Q: What does r2SCAN+DMFT at 600 K with a fixed double counting give for Ni3Mo8N12 [P-31m] (double counting: fixed, bands: r2scan, kelvin: 600)?
A: The magnetic-ion character at the poorer band edge in DMFT, set to 0 if gapless or if a wide band determines the gap is 0.00 %.

Q: What does PBEsol+DMFT at 600 K with a fixed double counting give for the Ni-Pd compound NiPd₅ [P4/mmm, no. 123] (double counting: fixed, bands: pbesol, kelvin: 600)?
A: The magnetic-ion character at the poorer band edge in DMFT, set to 0 if gapless or if a wide band determines the gap is 0.00 %.

Task: estimate the PBEsol+DMFT at 600 K with a fixed double counting result for the V-Pd-Au compound V₂PdAu₂ [Immm, no. 71] (double counting: fixed, bands: pbesol, kelvin: 600).
Answer: magnetic-ion character at the poorer band edge in DMFT, set to 0 if gapless or if a wide band determines the gap 0.00 %

Q: What does r2SCAN+DMFT at 600 K give for perovskite GdTiO₃?
A: The magnetic-ion character at the poorer band edge in DMFT, set to 0 if gapless or if a wide band determines the gap is 84 %.

Q: What does r2SCAN+DMFT at 600 K with a fixed double counting give for the Fe-Ni compound Fe₇Ni₅ [Cmmm, no. 65]?
A: The magnetic-ion character at the poorer band edge in DMFT, set to 0 if gapless or if a wide band determines the gap is 0.00 %.

Task: estimate the PBEsol+DMFT at 600 K with a fixed double counting result for sodium vanadium sulfide (NaV₄S₈) [Cm, no. 8] (double counting: fixed, bands: pbesol, kelvin: 600).
Answer: magnetic-ion character at the poorer band edge in DMFT, set to 0 if gapless or if a wide band determines the gap 0.00 %

Q: What does PBEsol+DMFT at 600 K give for lithium copper manganese oxide (Li₅Cu₃Mn₄O₁₂) [C2/m, no. 12] (double counting: following, bands: pbesol, kelvin: 600)?
A: The magnetic-ion character at the poorer band edge in DMFT, set to 0 if gapless or if a wide band determines the gap is 2 %.

Q: What does r2SCAN+DMFT at 600 K give for chromium niobium oxide (CrNb₁₁O₁₂) [I4/mmm, no. 139] (double counting: following, bands: r2scan, kelvin: 600)?
A: The magnetic-ion character at the poorer band edge in DMFT, set to 0 if gapless or if a wide band determines the gap is 0.00 %.

Task: estimate the PBEsol+DMFT at 600 K with a fixed double counting result for FeTe [I-4m2] (double counting: fixed, bands: pbesol, kelvin: 600).
Answer: magnetic-ion character at the poorer band edge in DMFT, set to 0 if gapless or if a wide band determines the gap 0.00 % and mean persistent Fe moment (DMFT) 2.84 μ_B

Task: estimate the r2SCAN+DMFT at 600 K with a fixed double counting result for TiMo6Te6 [C2/m] (double counting: fixed, bands: r2scan, kelvin: 600).
Answer: magnetic-ion character at the poorer band edge in DMFT, set to 0 if gapless or if a wide band determines the gap 0.00 %

Q: What does r2SCAN+DMFT at 600 K give for copper molybdenum oxide (Cu₃Mo₂O₉) [P-1, no. 2]?
A: The magnetic-ion character at the poorer band edge in DMFT, set to 0 if gapless or if a wide band determines the gap is 45 %.

Task: estimate the r2SCAN+DMFT at 600 K with a fixed double counting result for tantalum manganese aluminum carbide (Ta₂Mn₄Al₃C₃) [Cmcm, no. 63] (double counting: fixed, bands: r2scan, kelvin: 600).
Answer: magnetic-ion character at the poorer band edge in DMFT, set to 0 if gapless or if a wide band determines the gap 0.00 %